{"formula": "tetragonal ordered Ga0.5Al0.5P", "sg": "P-4m2, #115", "xc": "a calculation of effective masses (r²SCAN on HSE06's structure, without spin-orbit coupling)", "separation ΔE between the top valence band and the next lower band at the hole band edge [eV]": 0.00}